Simulation summary

Mo$_4$Co$_3$Ni$_3$ (space group #156) was studied in MACE-MPA-0 (machine-learned potential), where its unit cell volume (10 atoms) equals 130.0 Å³.
Within r²SCANh, K$_2$Mg(CO$_3$)$_2$ (space group #166) is found to have a volume of the conventional unit cell (hexagonal axes, Z = 3) of 393.4 Å³.
AuCd$_2$InSe$_4$ (space group #8) was studied in r2SCAN, where its volume of the conventional unit cell equals 454.7 Å³ and its number of atoms in the cell equals 16.
SrCaZn$_2$Sn$_2$ (space group #156) was studied in PET-OMAD-S (machine-learned potential), where its unit cell volume equals 145.2 Å³ and its number of formula units Z equals 1.
Rb$_2$SnCl$_4$I$_2$ (space group #139) was studied in PBEsol, where its unit-cell volume (Z = 2) equals 603.4 Å³.
CsZnTlF$_4$ (space group #107) was studied in SevenNet-0 (machine-learned potential), where its cell volume V equals 271.5 Å³ and its number of atoms in the cell equals 14.
Within r2SCAN, Fr$_2$CsH$_3$ (space group #139) is found to have a unit cell volume (Z = 2) of 405.6 Å³.
HgCd5O6 (space group C2/m) was studied in r2SCAN, where its unit cell volume equals 318.0 Å³ and its number of atoms in the cell equals 24.
V$_4$Ru$_4$Ir$_5$ (space group #87) was studied in PBEsol, where its conventional cell volume equals 351.5 Å³ and its number of atoms in the cell equals 26.
CdHgS$_2$ (space group #115) was studied in HSE06, where its cell volume equals 205.8 Å³, its number of formula units Z equals 2 and its volume per atom equals 25.73 Å³.
Sn2Bi2Te5 (space group Cm) was studied in r²SCAN+SOC, where its unit cell volume equals 638.0 Å³ and its number of atoms in the cell equals 18.
Within PET-MAD-S 1.6 (machine-learned potential), cubic K$_3$Sb is found to have a unit cell volume (16 atoms) of 598.6 Å³ and a volume per atom of 37.42 Å³.